Simulation summary

Compound; Symmetry; Method; Remark; Result
ScTiAl4; F-43m; LAK; -; "cell volume V (24 atoms) 409.0 Å³; volume per atom 17.04 Å³"
Mn2GeSe4; Cmmm; HISS; not the ground state; "cell volume V 314.5 Å³; number of atoms in the cell 14"
Sr₃Pd₄Sn₄; C2/m; r2SCAN meta-GGA; -; "cell volume V (Z = 2) 570.2 Å³; volume per atom 25.92 Å³"
CuAgIn₂S₄; I-4; GAM; -; "cell volume V 392.0 Å³; number of atoms in the cell 16; volume per atom 24.50 Å³"
GdNiO₂; C2/m; HSE06 hybrid DFT; -; cell volume V (Z = 2) 128.9 Å³
Rb₂AgInCl₆ double perovskite; -; CHGNet 0.3.0+D3(BJ) (machine-learned potential); -; "cell volume V 1125 Å³; number of formula units Z 4"
AuCo4In3; P-6m2; GGA-PBEsol; -; "cell volume V 130.1 Å³; number of formula units Z 1"
HfTiLi; P4/nmm; MS-PBEl; -; "cell volume V 118.0 Å³; number of formula units Z 2"
Au₃Pd₅Sn₈; Pm; GGA-PBEsol; -; "cell volume V 329.9 Å³; number of formula units Z 1"
BaRhAsO₆; P-31c; MACE-MPA-0 (machine-learned potential); -; "cell volume V 271.5 Å³; number of formula units Z 2; volume per atom 15.08 Å³"
KAu₃NI; P3m1; PET-OMAD-S (machine-learned potential); -; cell volume V (6 atoms) 164.6 Å³
MnAlSi; P4/nmm; r2SCAN meta-GGA; -; "cell volume V 83.61 Å³; number of atoms in the cell 6"
NaZn4As3; P-3m1; r2SCAN meta-GGA; -; cell volume V (Z = 1) 165.2 Å³
La₂Cu₂PbSn; P-6m2; DFT-LDA; -; "cell volume V 143.1 Å³; number of formula units Z 1"
LaAg; Pm-3m; GGA-PBE; -; "cell volume V 56.22 Å³; number of formula units Z 1; volume per atom 28.11 Å³"
ordered MoS₀.₅Se₁.₅; Cm; vdW-DF2; -; "cell volume V 559.9 Å³; number of atoms in the cell 24"